DFT results

According to r2SCAN, Y2MoCrC3 (Cm, No. 8) has a nearest neighbours (Cr–C) of 1.91 Å, a nearest neighbours (Mo–C) of 2.02 Å and a nearest neighbours (Y–C) of 2.45 Å.

At the r2SCAN level, Mg and Pt on each other's sites in MgPt5As (P4/mmm) (charge: 0) shows an energy to exchange two nearby atoms of 2.10 eV.